We ran r²SCAN shifted to the HSE06 gap on La$_{3}$Sc$_{5}$O$_{12}$ [Ia$\bar{3}$d] and found that its energy at which direct absorption first reaches 10 per micrometre is 6.36 eV, its direct-transition absorption coefficient α(589 nm) is 0.00 per μm and its ideal solar cell efficiency η (thickness L = 0.5 μm, direct absorption) is 0.0 %.
We ran r²SCAN shifted to the HSE06 gap on Pb$_{2}$Hg$_{4}$O(NO$_{3}$)$_{6}$ [Fd$\bar{3}$m] and found that its energy at which direct absorption first reaches 10 per micrometre is 4.26 eV, its direct-transition absorption coefficient α(589 nm) is 0.00 per μm and its ideal solar cell efficiency η (thickness L = 0.5 μm, direct absorption) is 0.4 %.
We ran r²SCAN+rVV10 shifted to the HSE06 gap on Rb$_{2}$NaCmBr$_{6}$ [Fm$\bar{3}$m] and found that its energy at which direct absorption first reaches 10 per micrometre is 6.11 eV, its direct-transition absorption coefficient α(589 nm) is 0.00 per μm and its ideal solar cell efficiency η (thickness L = 0.5 μm, direct absorption) is 0.0 %.
When Rb$_{2}$PbMgF$_{6}$ [Fm$\bar{3}$m] is calculated with r²SCAN shifted to the HSE06 gap + SOC, the energy at which direct absorption first reaches 10 per micrometre is 6.07 eV, the direct-transition absorption coefficient α(589 nm) is 0.00 per μm and the ideal solar cell efficiency η (thickness L = 0.5 μm, direct absorption) is 0.0 %.
When K$_{2}$EuIO$_{6}$ [Fm$\bar{3}$m] is calculated with r²SCAN shifted to the HSE06 gap, the energy at which direct absorption first reaches 10 per micrometre is 3.08 eV, the direct-transition absorption coefficient α(589 nm) is 0.00 per μm and the ideal solar cell efficiency η (thickness L = 0.5 μm, direct absorption) is 4.2 %.
When Fr$_{2}$AgCmF$_{6}$ [Fm$\bar{3}$m] is calculated with r²SCAN shifted to the HSE06 gap, the energy at which direct absorption first reaches 10 per micrometre is 6.54 eV, the direct-transition absorption coefficient α(589 nm) is 0.00 per μm and the ideal solar cell efficiency η (thickness L = 0.5 μm, direct absorption) is 0.0 %.
We ran r²SCAN+rVV10 shifted to the HSE06 gap on K3TeF [Pm-3m] and found that its energy at which direct absorption first reaches 10 per micrometre is 4.11 eV, its direct-transition absorption coefficient α(589 nm) is 0.00 per μm and its ideal solar cell efficiency η (thickness L = 0.5 μm, direct absorption) is 1.2 %.
We ran r²SCAN shifted to the HSE06 gap on Sr$_{10}$Al$_{2}$ClF$_{25}$ [Fd$\bar{3}$m] and found that its energy at which direct absorption first reaches 10 per micrometre is 9.53 eV, its direct-transition absorption coefficient α(589 nm) is 0.00 per μm and its ideal solar cell efficiency η (thickness L = 0.5 μm, direct absorption) is 0.0 %.
When Li$_{4}$GaIrO$_{6}$ [C2] is calculated with r²SCAN shifted to the HSE06 gap, the energy at which direct absorption first reaches 10 per micrometre is 1.44 eV and the ideal solar cell efficiency η (thickness L = 0.5 μm, direct absorption) is 31.2 %.
When Rb2LiCoF6 [Immm] is calculated with r²SCAN+U shifted to the HSE06 gap, the energy at which direct absorption first reaches 10 per micrometre is 5.09 eV, the direct-transition absorption coefficient α(589 nm) is 0.00 per μm and the ideal solar cell efficiency η (thickness L = 0.5 μm, direct absorption) is 0.0 %.
When Cs$_{2}$SrHgF$_{6}$ [Fm$\bar{3}$m] is calculated with r²SCAN shifted to the HSE06 gap, the energy at which direct absorption first reaches 10 per micrometre is 7.18 eV, the direct-transition absorption coefficient α(589 nm) is 0.00 per μm and the ideal solar cell efficiency η (thickness L = 0.5 μm, direct absorption) is 0.0 %.
When V$_{2}$SiO$_{4}$ [Fd$\bar{3}$m] is calculated with r²SCAN+U shifted to the HSE06 gap, the energy at which direct absorption first reaches 10 per micrometre is 3.70 eV, the direct-transition absorption coefficient α(589 nm) is 0.00 per μm and the ideal solar cell efficiency η (thickness L = 0.5 μm, direct absorption) is 3.2 %.